First-principles data

r²SCAN run on AgRhCa4 (space group P4/mmm, no. 123) finished: unscreened plasma energy of free electrons = 2.91 eV, lowest plasmon = 9.02 eV, plasmonic quality −ε1/ε2 at 633 nm = 0.90, sunlight absorbed by an opaque piece = 39 %, daylight through a 10 nm film = 43 %, width of hyperbolic range = 0.00 eV
r²SCAN run on WTmO4Cl (space group P-1, no. 2) finished: mean Bader charge (Tm) = 2.28 e, mean Bader charge (W) = 3.01 e, mean Bader charge (O) = -1.14 e, mean Bader charge (Cl) = -0.75 e
r²SCAN run on Ag6Mo10O33 (space group P-1) finished: elastic constant (C11) = 163 GPa, elastic constant (C12) = 37.2 GPa, elastic constant (C13) = 54.3 GPa, elastic constant (C22) = 73.3 GPa, elastic constant (C23) = 38.6 GPa, elastic constant (C33) = 109 GPa
r²SCAN run on IrCrCaO6 (space group P-31c, no. 163) finished: magnetic moment = 0.00 μB/atom